We ran r2SCAN+U on PbInCrF6 in P-31c, trigonal and found that its formation energy is -2.6 eV/atom.
We ran r2SCAN+rVV10 on WS4 in Pc, monoclinic and found that its formation energy is -0.2 eV/atom.
We ran HSE on Pb2Sb2O4ICl in Amm2, orthorhombic and found that its formation energy is -1.2 eV/atom.
When V5Ga in Cmmm, orthorhombic is calculated with SOGGA, the formation energy is -0.1 eV/atom.
When HfTi2Fe4As4 in Pm, monoclinic is calculated with r²SCAN, the formation energy is -0.6 eV/atom.
When RbNa2VS4 in I-42m is calculated with r2SCAN+rVV10, the formation energy is -1.3 eV/atom.
We ran optB88-vdW on Mg2CdTeSe2 in P21, monoclinic and found that its formation energy is -1.0 eV/atom.
When Ti2Nb5 in I4/mmm, tetragonal is calculated with r²SCAN, the formation energy is 0.0 eV/atom.
We ran GGA-PBEsol on Ti2HfTaC2N2 in C2/m, monoclinic and found that its formation energy is -1.3 eV/atom.
When BeCd5Se2Te4 in P3m1, trigonal is calculated with r2SCAN+D4, the formation energy is -0.5 eV/atom.
We ran BLYP on cubic CrN and found that its formation energy is -0.4 eV/atom. Experimentally, it has a formation enthalpy of -123.1 kJ/mol, or -0.6379 eV/atom (298 K).
We ran r2SCAN+rVV10 on Bi4Te in P3m1, trigonal and found that its formation energy is -0.1 eV/atom.